Rh2PdSi (#62)
functional: DFT (PBE)
conventional cell volume (Z = 4): 224.0 Å³
volume per atom: 14.00 Å³

Sc8Sn2SeS5 (#71)
functional: PET-MAD-S 1.6 (machine-learned potential)
cell volume V: 640.6 Å³
number of formula units Z: 2
volume per atom: 20.02 Å³

BeZnSi2P4 (Ama2)
functional: PET-MAD-S 1.6 (machine-learned potential)
cell volume (Z = 4): 573.5 Å³

YNi4Ga2Al (#166)
functional: SevenNet-l3i5 (machine-learned potential)
unit cell volume (hexagonal axes): 345.3 Å³
number of formula units Z: 3

Ca2BiBr (R-3m)
functional: r2SCAN+rVV10
unit-cell volume (hexagonal axes): 386.5 Å³
number of atoms in the cell: 12
volume per atom: 32.21 Å³

MgZrAuZn (#216)
functional: DFT-LDA
volume of the unit cell (16 atoms): 273.2 Å³

KNaSn2Br6 (#146)
functional: PET-OMat-S (machine-learned potential)
unit cell volume (hexagonal axes, 30 atoms): 1123 Å³

TmAuAl2 (#63)
functional: DFT (r2SCAN)
unit cell volume (16 atoms): 300.6 Å³
volume per atom: 18.79 Å³

Zn3HgTe4 (#160)
functional: DFT (r2SCAN)
unit cell volume (hexagonal axes, 24 atoms): 725.0 Å³
volume per atom: 30.21 Å³

KLiInF5 (#15)
functional: DFT (r2SCAN)
unit cell volume (Z = 4): 495.4 Å³

WAu (#221)
functional: DFT (r2SCAN)
volume of the unit cell: 33.18 Å³
number of atoms in the cell: 2
volume per atom: 16.59 Å³

NbWS4 (#164)
functional: rev-vdW-DF2
unit cell volume: 223.4 Å³
number of formula units Z: 2
volume per atom: 18.62 Å³

MgNi2Al (Fm-3m)
functional: DFT (r2SCAN)
unit cell volume (16 atoms): 200.8 Å³

Nd2Mn5B4 (#55)
functional: DFT (PBE)
unit cell volume (22 atoms): 263.3 Å³

Sc2FeAg (#123)
functional: DFT (r2SCAN)
unit-cell volume: 69.59 Å³
number of formula units Z: 1

AlSb (F-43m)
functional: DFT (r2SCAN)
cell volume V: 236.4 Å³
number of atoms in the cell: 8

PrPdPb (#189)
functional: DFT (r2SCAN)
cell volume V (9 atoms): 220.0 Å³
volume per atom: 24.44 Å³

CeSnN (#129)
functional: DFT (r2SCAN)
volume of the conventional unit cell (Z = 2): 135.5 Å³

Ti2TeSe6 (#12)
functional: r2SCAN+rVV10
conventional cell volume: 444.7 Å³
number of atoms in the cell: 18

Ni3AgSn3 (#8)
functional: hybrid DFT (HSE06)
cell volume (Z = 2): 240.4 Å³

SnPbSi2O8 (#44)
functional: MACE-MPA-0 (machine-learned potential)
unit cell volume (Z = 2): 260.7 Å³

RbK2CdCl5 (#71)
functional: r2SCAN+rVV10
unit cell volume: 544.5 Å³
number of atoms in the cell: 18
volume per atom: 30.25 Å³

Ca6N2SbAs (Fm-3m)
functional: PET-OMat-S (machine-learned potential)
unit cell volume (Z = 4): 897.0 Å³
volume per atom: 22.42 Å³

Y2Ga3N5 (#166)
functional: DFT (PBEsol)
unit cell volume (hexagonal axes, Z = 3): 340.4 Å³

AgGa (#187)
functional: vdW-DF3-opt1
cell volume: 33.73 Å³
number of formula units Z: 1

Ta2ZrTiSi2 (C2/m)
functional: vdW-DF2
conventional cell volume: 211.6 Å³
number of formula units Z: 2

KMnSbI6 (#149)
functional: hybrid DFT (HSE06)
volume of the conventional unit cell (9 atoms): 399.7 Å³

Ga6N3PAs2 (#157)
functional: DFT (PBEsol)
volume of the conventional unit cell: 195.0 Å³
number of atoms in the cell: 12
volume per atom: 16.25 Å³

Li2AgBi (#216)
functional: DFT (PBEsol)
volume of the conventional unit cell (Z = 4): 303.9 Å³

KLuTe2 (#166)
functional: DFT (r2SCAN)
cell volume V (hexagonal axes): 413.4 Å³
number of formula units Z: 3
volume per atom: 34.45 Å³

KH4Cl5 (I41/a)
functional: DFT (r2SCAN)
conventional cell volume (Z = 4): 982.0 Å³

Nb5Cr (#65)
functional: hybrid DFT (HSE06)
unit cell volume: 201.7 Å³
number of formula units Z: 2